## Sr2SnS4 [P21/c]
r²SCAN+rVV10 shifted to the HSE06 gap results
onset of direct absorption at 1 per μm: 3.05 eV
theoretical onset above band gap: 0.13 eV
onset of direct absorption at 10 per μm: 3.63 eV
direct absorption at 589 nm: 0.00 per μm
efficiency of an ideal solar cell 0.5 μm thick by direct absorption: 4.1 %

## ordered Rb0.5Na0.5ZnF3 [P4/mmm]
r²SCAN shifted to the HSE06 gap results
onset of direct absorption at 1 per μm: 8.21 eV
theoretical onset above band gap: 2.12 eV
onset of direct absorption at 10 per μm: 8.38 eV
direct absorption at 589 nm: 0.00 per μm
efficiency of an ideal solar cell 0.5 μm thick by direct absorption: 0.0 %

## Na4SiSe4 [Pnma]
r²SCAN+rVV10 shifted to the HSE06 gap results
onset of direct absorption at 1 per μm: 3.61 eV
theoretical onset above band gap: 0.37 eV
onset of direct absorption at 10 per μm: 4.15 eV
direct absorption at 589 nm: 0.00 per μm
efficiency of an ideal solar cell 0.5 μm thick by direct absorption: 0.8 %

## rubidium neodymium dysprosium selenide (Rb3Nd2DySe6) [C2/m]
r²SCAN+rVV10 shifted to the HSE06 gap results
remark: 4f levels left out
onset of direct absorption at 1 per μm: 3.29 eV
theoretical onset above band gap: 0.63 eV
onset of direct absorption at 10 per μm: 3.40 eV
direct absorption at 589 nm: 0.00 per μm
efficiency of an ideal solar cell 0.5 μm thick by direct absorption: 1.9 %

## CaFeF4 [C2/c]
r²SCAN+U shifted to the HSE06 gap results
onset of direct absorption at 1 per μm: 6.83 eV
theoretical onset above band gap: 2.86 eV
onset of direct absorption at 10 per μm: 7.95 eV
direct absorption at 589 nm: 0.00 per μm
efficiency of an ideal solar cell 0.5 μm thick by direct absorption: 0.0 %

## ZnAlPSe [R3m]
r²SCAN shifted to the HSE06 gap results
onset of direct absorption at 1 per μm: 3.19 eV
theoretical onset above band gap: 0.28 eV
onset of direct absorption at 10 per μm: 4.15 eV
direct absorption at 589 nm: 0.00 per μm
efficiency of an ideal solar cell 0.5 μm thick by direct absorption: 2.6 %

## neptunium vanadium chloride (Np2VCl8) [C2/m]
r²SCAN+U+rVV10 shifted to the HSE06 gap results
onset of direct absorption at 1 per μm: 3.22 eV
theoretical onset above band gap: 0.22 eV
direct absorption at 589 nm: 0.00 per μm
efficiency of an ideal solar cell 0.5 μm thick by direct absorption: 2.4 %

## K3LaP2S8 [P21/c]
r²SCAN+rVV10 shifted to the HSE06 gap results
onset of direct absorption at 1 per μm: 3.80 eV
theoretical onset above band gap: 0.34 eV
onset of direct absorption at 10 per μm: 4.36 eV
direct absorption at 589 nm: 0.00 per μm
efficiency of an ideal solar cell 0.5 μm thick by direct absorption: 0.5 %

## cadmium cobalt bromide (CdCo2Br6) [C2/m]
r²SCAN+U+rVV10 shifted to the HSE06 gap results
onset of direct absorption at 1 per μm: 3.92 eV
theoretical onset above band gap: 0.19 eV
onset of direct absorption at 10 per μm: 4.07 eV
direct absorption at 589 nm: 0.00 per μm
efficiency of an ideal solar cell 0.5 μm thick by direct absorption: 0.1 %

## sodium strontium actinium oxide (NaSr2AcO4) [P2/m]
r²SCAN shifted to the HSE06 gap results
onset of direct absorption at 1 per μm: 4.62 eV
theoretical onset above band gap: 0.57 eV
onset of direct absorption at 10 per μm: 5.45 eV
direct absorption at 589 nm: 0.00 per μm
efficiency of an ideal solar cell 0.5 μm thick by direct absorption: 0.0 %

## cesium hydride (CsH2) [C2/m]
r²SCAN shifted to the HSE06 gap results
onset of direct absorption at 1 per μm: 3.59 eV
theoretical onset above band gap: 0.07 eV
onset of direct absorption at 10 per μm: 3.89 eV
direct absorption at 589 nm: 0.00 per μm
efficiency of an ideal solar cell 0.5 μm thick by direct absorption: 0.9 %

## Bi2O(SO4)2 [P-1]
r²SCAN shifted to the HSE06 gap with spin–orbit coupling results
onset of direct absorption at 1 per μm: 4.41 eV
theoretical onset above band gap: 0.08 eV
onset of direct absorption at 10 per μm: 4.71 eV
direct absorption at 589 nm: 0.00 per μm
efficiency of an ideal solar cell 0.5 μm thick by direct absorption: 0.0 %

## B4TeO8 [C2/c]
r²SCAN shifted to the HSE06 gap results
onset of direct absorption at 1 per μm: 5.69 eV
theoretical onset above band gap: 0.14 eV
onset of direct absorption at 10 per μm: 5.84 eV
direct absorption at 589 nm: 0.00 per μm
efficiency of an ideal solar cell 0.5 μm thick by direct absorption: 0.0 %

## C13H11ClF2N2O3 [P-1]
r²SCAN+rVV10 shifted to the HSE06 gap results
onset of direct absorption at 1 per μm: 3.58 eV
theoretical onset above band gap: 0.01 eV
onset of direct absorption at 10 per μm: 3.58 eV
direct absorption at 589 nm: 0.00 per μm
efficiency of an ideal solar cell 0.5 μm thick by direct absorption: 1.0 %

## 4H-plumbous iodide
r²SCAN+rVV10 shifted to the HSE06 gap results
onset of direct absorption at 1 per μm: 3.27 eV
theoretical onset above band gap: 0.33 eV
onset of direct absorption at 10 per μm: 3.69 eV
direct absorption at 589 nm: 0.00 per μm
efficiency of an ideal solar cell 0.5 μm thick by direct absorption: 3.0 %

## NH4BH4 [Pma2]
r²SCAN+rVV10 shifted to the HSE06 gap results
onset of direct absorption at 1 per μm: 7.49 eV
theoretical onset above band gap: 0.53 eV
onset of direct absorption at 10 per μm: 7.88 eV
direct absorption at 589 nm: 0.00 per μm
efficiency of an ideal solar cell 0.5 μm thick by direct absorption: 0.0 %

## sodium calcium neptunium sulfide (Na2Ca3NpS6) [C2/m]
r²SCAN shifted to the HSE06 gap results
onset of direct absorption at 1 per μm: 2.97 eV
theoretical onset above band gap: 0.14 eV
onset of direct absorption at 10 per μm: 3.62 eV
direct absorption at 589 nm: 0.00 per μm
efficiency of an ideal solar cell 0.5 μm thick by direct absorption: 3.6 %

## cadmium platinum fluoride (CdPtF6) [P-31c]
r²SCAN shifted to the HSE06 gap results
onset of direct absorption at 1 per μm: 4.66 eV
theoretical onset above band gap: 0.24 eV
onset of direct absorption at 10 per μm: 4.91 eV
direct absorption at 589 nm: 0.00 per μm
efficiency of an ideal solar cell 0.5 μm thick by direct absorption: 0.0 %

## K2Mn(OH)6 [R-3]
r²SCAN+U shifted to the HSE06 gap results
onset of direct absorption at 1 per μm: 4.74 eV
theoretical onset above band gap: 0.13 eV
onset of direct absorption at 10 per μm: 4.86 eV
direct absorption at 589 nm: 0.00 per μm
efficiency of an ideal solar cell 0.5 μm thick by direct absorption: 0.0 %

## C15H18N2O [P-1]
r²SCAN+rVV10 shifted to the HSE06 gap results
onset of direct absorption at 1 per μm: 3.84 eV
theoretical onset above band gap: 0.05 eV
onset of direct absorption at 10 per μm: 4.08 eV
direct absorption at 589 nm: 0.00 per μm
efficiency of an ideal solar cell 0.5 μm thick by direct absorption: 0.2 %

## C14H8Cl4K2O5 [C2/c]
r²SCAN+rVV10 shifted to the HSE06 gap results
onset of direct absorption at 1 per μm: 4.84 eV
theoretical onset above band gap: 0.19 eV
onset of direct absorption at 10 per μm: 4.90 eV
direct absorption at 589 nm: 0.00 per μm
efficiency of an ideal solar cell 0.5 μm thick by direct absorption: 0.0 %

## C17H10F5FeNO [P21]
r²SCAN+rVV10 shifted to the HSE06 gap results
onset of direct absorption at 1 per μm: 3.26 eV
theoretical onset above band gap: 0.02 eV
onset of direct absorption at 10 per μm: 3.30 eV
direct absorption at 589 nm: 0.00 per μm
efficiency of an ideal solar cell 0.5 μm thick by direct absorption: 2.2 %

## C4H7CdN3O6S [P-1]
r²SCAN+rVV10 shifted to the HSE06 gap results
onset of direct absorption at 1 per μm: 4.36 eV
theoretical onset above band gap: 0.11 eV
onset of direct absorption at 10 per μm: 5.26 eV
direct absorption at 589 nm: 0.00 per μm
efficiency of an ideal solar cell 0.5 μm thick by direct absorption: 0.0 %

## Na4Ni5(PO4)2(P2O7)2 [P21/c]
r²SCAN+U shifted to the HSE06 gap results
onset of direct absorption at 1 per μm: 5.48 eV
theoretical onset above band gap: 0.29 eV
onset of direct absorption at 10 per μm: 5.77 eV
direct absorption at 589 nm: 0.00 per μm
efficiency of an ideal solar cell 0.5 μm thick by direct absorption: 0.0 %